Calculated properties

Formula, Space group, Method, Result
Be4IrIn, F-43m, MS-B86bl, unit cell volume 257.5 Å³; number of formula units Z 4
Al1 Pd7, "Fm-3m, cubic", HSE, conventional cell volume (32 atoms) 469.6 Å³
Be4SbO7, F-43m, r²SCAN, volume of the unit cell 448.3 Å³; number of formula units Z 4
Ga1 Pt1 Zr1, "P-62m, hexagonal", PET-MAD-S 1.6 (machine-learned potential), cell volume V (9 atoms) 158.8 Å³; volume per atom 17.65 Å³